We ran r2SCAN+rVV10 on melt-quenched amorphous Nb₀.₇₃La₀.₂Si₀.₀₇O₂.₂₆₅ (remark: a learned potential made the glass; this method failed its lab check; its conductivities tend to be low) and found that its AF thermal conductivity at 100 K is 0.392 W/mK, its AF thermal conductivity at 150 K is 0.524 W/mK, its AF thermal conductivity at 200 K is 0.616 W/mK, its AF thermal conductivity at 250 K is 0.683 W/mK, its AF thermal conductivity at 400 K is 0.796 W/mK and its AF thermal conductivity at 500 K is 0.833 W/mK.

We ran r2SCAN+rVV10 on amorphous In66Sn34 oxide (remark: a learned potential made the glass; this method failed its lab check; its conductivities tend to be low) and found that its AF thermal conductivity at 600 K is 0.883 W/mK.

When amorphous Al29Hf28Y22Zr21 oxide is calculated with r2SCAN+rVV10 (remark: a learned potential made the glass; this method failed its lab check; its conductivities tend to be low), the AF thermal conductivity at 600 K is 1.08 W/mK.

When melt-quenched amorphous Ge₂₀S₂₈Te₅₂ is calculated with r2SCAN+rVV10 (remark: a learned potential made the glass; this method failed its lab check; its conductivities tend to be low), the AF thermal conductivity at 100 K is 0.118 W/mK, the AF thermal conductivity at 150 K is 0.124 W/mK, the AF thermal conductivity at 200 K is 0.127 W/mK, the AF thermal conductivity at 250 K is 0.128 W/mK, the AF thermal conductivity at 400 K is 0.130 W/mK and the AF thermal conductivity at 500 K is 0.131 W/mK.

When amorphous Ag17Se83 is calculated with r2SCAN+rVV10 (remark: a learned potential made the glass; this method failed its lab check; its conductivities tend to be low), the AF thermal conductivity at 100 K is 0.156 W/mK, the AF thermal conductivity at 150 K is 0.164 W/mK, the AF thermal conductivity at 200 K is 0.167 W/mK, the AF thermal conductivity at 250 K is 0.168 W/mK, the AF thermal conductivity at 400 K is 0.170 W/mK and the AF thermal conductivity at 500 K is 0.170 W/mK.

When melt-quenched amorphous Al₀.₅₁Hf₀.₂₆Y₀.₂₃O₁.₆₃ is calculated with r2SCAN+rVV10 (remark: a learned potential made the glass; this method failed its lab check; its conductivities tend to be low), the AF thermal conductivity at 600 K is 1.07 W/mK.

When melt-quenched amorphous SiMgBaAlOxNy (Si:Mg:Ba:Al = 62:17:11:10, O:N = 80:20) is calculated with r2SCAN+rVV10 (remark: a learned potential made the glass; this method failed its lab check; its conductivities tend to be low), the AF thermal conductivity at 100 K is 0.408 W/mK, the AF thermal conductivity at 150 K is 0.591 W/mK, the AF thermal conductivity at 200 K is 0.720 W/mK, the AF thermal conductivity at 250 K is 0.812 W/mK, the AF thermal conductivity at 400 K is 0.970 W/mK and the AF thermal conductivity at 500 K is 1.02 W/mK.

When amorphous Hf44Sc44Y12 oxide is calculated with r2SCAN+rVV10 (remark: a learned potential made the glass; this method failed its lab check; its conductivities tend to be low), the AF thermal conductivity at 600 K is 1.04 W/mK.

We ran r2SCAN+rVV10 on melt-quenched amorphous HfScOxNy (Hf:Sc = 70:30, O:N = 50:50) (remark: a learned potential made the glass; this method failed its lab check; its conductivities tend to be low) and found that its AF thermal conductivity at 100 K is 0.395 W/mK, its AF thermal conductivity at 150 K is 0.540 W/mK, its AF thermal conductivity at 200 K is 0.653 W/mK, its AF thermal conductivity at 250 K is 0.737 W/mK, its AF thermal conductivity at 400 K is 0.875 W/mK and its AF thermal conductivity at 500 K is 0.918 W/mK.

When amorphous Pb0.45Nb0.27Hf0.2Bi0.08Ox is calculated with r2SCAN+rVV10 (remark: a learned potential made the glass; this method failed its lab check; its conductivities tend to be low), the AF thermal conductivity at 100 K is 0.275 W/mK, the AF thermal conductivity at 150 K is 0.364 W/mK, the AF thermal conductivity at 200 K is 0.431 W/mK, the AF thermal conductivity at 250 K is 0.480 W/mK, the AF thermal conductivity at 400 K is 0.557 W/mK and the AF thermal conductivity at 500 K is 0.581 W/mK.

We ran r2SCAN+rVV10 on melt-quenched amorphous In₀.₅Sn₀.₂₉Al₀.₂₁O₁.₆₄₅ (remark: a learned potential made the glass; this method failed its lab check; its conductivities tend to be low) and found that its AF thermal conductivity at 600 K is 0.916 W/mK.

When amorphous Ta0.63Si0.24Ti0.13Ox is calculated with r2SCAN+rVV10 (remark: a learned potential made the glass; this method failed its lab check; its conductivities tend to be low), the AF thermal conductivity at 600 K is 0.787 W/mK.